1. Sc6CO5 (C2/m): r²SCAN daylight transmission at 10 nm thickness 80 %, width of the photon-energy range with hyperbolic dispersion 0.00 eV, average interband contribution to Im(ε) in the 800–2500 nm range 18
2. dibismuth tritelluride (C2/m): HSE06 + SOC Seebeck coefficient α (undoped, direction of maximum σ, T = 300 K) -87 μV K⁻¹, Seebeck coefficient α (undoped, direction of maximum σ, T = 600 K) -111 μV K⁻¹, Seebeck coefficient α (undoped, direction of maximum σ, T = 900 K) -104 μV K⁻¹, undoped Seebeck coefficient along the second-best conducting direction at 300 K -111 μV K⁻¹, undoped Seebeck coefficient along the second-best conducting direction at 600 K -32 μV K⁻¹, undoped Seebeck coefficient along the second-best conducting direction at 900 K 10 μV K⁻¹